Simulation summary

r2SCAN's bands fitted to HSE06's (with spin-orbit coupling) run on zinc silicate-III, temperature: 900, bands: hse06, doping: 19 finished: bandgap of the input band structure (HSE06 with spin-orbit coupling, negative if the bands overlap) = 4.66 eV